At the r2SCAN+rVV10 level, Rb4Ce3BiTe8 in R-3m shows a VBM-referenced center of mass of the occupied Bi 6s partial DOS of -11.17 eV, a Bi 6p orbital occupancy per atom of 2.4, a Te 5s orbital occupancy per atom of 1.7, a VBM-referenced center of mass of the occupied Te 5s partial DOS of -10.47 eV, a Te 5p orbital occupancy per atom of 4.8 and a VBM-referenced center of mass of the occupied Te 5p partial DOS of -2.02 eV.
At the r2SCAN+rVV10 level, In2SeS in P3m1 shows a VBM-referenced center of mass of the occupied S 3p partial DOS of -3.05 eV.
At the r2SCAN level, pavonite (Bi3AgS5) shows a VBM-referenced center of mass of the occupied S 3p partial DOS of -2.88 eV.
At the r2SCAN+rVV10 level, BaTbAgTe3 in Cmcm shows a VBM-referenced center of mass of the occupied Te 5s partial DOS of -10.81 eV, a Te 5p orbital occupancy per atom of 4.9 and a VBM-referenced center of mass of the occupied Te 5p partial DOS of -2.29 eV.
According to r2SCAN+U, PuRb2Cl5 in Pnma, No. 62 has a VBM-referenced center of mass of the occupied Cl 3p partial DOS of -2.46 eV.
At the r2SCAN+rVV10 level, PuHgKSe3 in Cmcm, No. 63 shows a VBM-referenced center of mass of the occupied Pu 5f partial DOS of -0.78 eV, a Se 4p orbital occupancy per atom of 4.7 and a VBM-referenced center of mass of the occupied Se 4p partial DOS of -2.64 eV.
According to r2SCAN+rVV10, Sn3EuCs4Se9 in R3, No. 146 has a VBM-referenced center of mass of the occupied Sn 5s partial DOS of -9.35 eV, a Sn 5p orbital occupancy per atom of 2.1, a Se 4p orbital occupancy per atom of 4.7 and a VBM-referenced center of mass of the occupied Se 4p partial DOS of -3.29 eV.
According to r2SCAN+rVV10, SnGa2CdAs4 in I-42m, No. 121 has a VBM-referenced center of mass of the occupied Sn 5s partial DOS of -8.01 eV, a Sn 5p orbital occupancy per atom of 2.2, an As 4s orbital occupancy per atom of 1.6, a VBM-referenced center of mass of the occupied As 4s partial DOS of -10.95 eV, an As 4p orbital occupancy per atom of 3.8 and a VBM-referenced center of mass of the occupied As 4p partial DOS of -2.85 eV.
According to r2SCAN+rVV10, KSbSeS in C2 has a VBM-referenced center of mass of the occupied Se 4p partial DOS of -1.97 eV, a S 3p orbital occupancy per atom of 4.8 and a VBM-referenced center of mass of the occupied S 3p partial DOS of -2.17 eV.
According to r2SCAN+rVV10, LaKTeSe in R3m, No. 160 has a VBM-referenced center of mass of the occupied Te 5s partial DOS of -9.46 eV, a Te 5p orbital occupancy per atom of 4.8, a VBM-referenced center of mass of the occupied Te 5p partial DOS of -1.03 eV, a Se 4p orbital occupancy per atom of 4.9 and a VBM-referenced center of mass of the occupied Se 4p partial DOS of -1.66 eV.
At the r2SCAN+rVV10 level, AgY2RbTe4 in Cmcm, No. 63 shows a VBM-referenced center of mass of the occupied Te 5s partial DOS of -10.73 eV, a Te 5p orbital occupancy per atom of 4.8 and a VBM-referenced center of mass of the occupied Te 5p partial DOS of -2.18 eV.
According to r2SCAN+U, CeAgRbBr5 in C2/c, No. 15 has a VBM-referenced center of mass of the occupied Ce 4f partial DOS of -0.13 eV, a Br 4p orbital occupancy per atom of 5.5 and a VBM-referenced center of mass of the occupied Br 4p partial DOS of -2.30 eV.
At the r2SCAN level, Tl2Pt5S6 in P21/c shows a VBM-referenced center of mass of the occupied S 3p partial DOS of -3.87 eV.
At the r2SCAN+rVV10 level, CuCeNaTe3 in Cmcm, No. 63 shows a VBM-referenced center of mass of the occupied Te 5s partial DOS of -10.46 eV, a Te 5p orbital occupancy per atom of 4.6 and a VBM-referenced center of mass of the occupied Te 5p partial DOS of -2.01 eV.
According to r2SCAN+rVV10, TlPrP2S7 in P21/c has a VBM-referenced center of mass of the occupied S 3p partial DOS of -2.27 eV.
According to r2SCAN, GdLi3As2 in P-3m1, No. 164 has a VBM-referenced center of mass of the occupied As 4p partial DOS of -2.26 eV.
According to r2SCAN+rVV10, KSb2Cl7 in P-1, No. 2 has a VBM-referenced center of mass of the occupied Cl 3p partial DOS of -1.98 eV.